Pt2PdIn (I-4m2) by r2SCAN meta-GGA => states at the Fermi level 0.51 per eV per atom